Formula & Symmetry & Theory & log-log slope of magnetic moment versus volume & Inverse volume compressibility [GPa] \\
\hline
LaNi4Rh & Cmmm & DFT-r2SCAN & 1.75 & 152 \\
SnMoO4 & Cmmm & DFT-r2SCAN & 0.35 & 219 \\
YTiIr2 & Fm-3m & DFT-r2SCAN & 9.91 & 169 \\
La12ScIn3 & P4/mmm & DFT-r2SCAN & 8.76 & 33.9 \\
Ba3PdTe2O9 & P-3m1 & DFT-r2SCAN & 0.36 & 125 \\
thiospinel NiFe2S4 & - & DFT-r2SCAN & 2.14 & 109 \\
Co5RhS8 & F-43m & DFT-r2SCAN & 2.19 & 115 \\
MnRh3As4 & Pm & DFT-r2SCAN & 2.09 & 117 \\